First-principles data

compound & space group & system & functional & anisotropic Migdal–Eliashberg critical temperature T$_c$ (r²SCAN, SOC-corrected where applicable) [K] \\
\hline
Nb$_2$Ti$_2$CN$_3$ & R$\bar{3}$m, rhombohedral & spin-orbit: if heavy & anisotropic Eliashberg theory in r2SCAN & 16.9 \\
Ti4N5 & I4/m & - & anisotropic Eliashberg theory in r2SCAN & 15.7 \\
NiCa$_3$Li & P2$_1$/m, monoclinic & - & anisotropic Eliashberg theory in r2SCAN & 0.0 \\
AlZn$_2$Nb & P4/mmm, tetragonal & - & anisotropic Eliashberg theory in r2SCAN & 0.0 \\